Calculated properties

- Co21Ge0.5W1.5B6 in Fm-3m, random alloy: r²SCAN mixing enthalpy -1.7 meV atom⁻¹, solid-solution interaction parameter W -0.128 eV per shared site, net spin moment ms 0.85 Bohr magnetons per atom, density ρ 9.53 g cm⁻³, excess volume over the linear Vegard interpolation between end members 0.1 %
- Cu2CdSnSe0.417S3.583 in I-42m, No. 121, chemically disordered alloy: r²SCAN mixing enthalpy 1.8 meV atom⁻¹, solid-solution interaction parameter W 0.039 eV per shared site, density ρ 4.88 g cm⁻³, excess volume over the linear Vegard interpolation between end members 0.0 %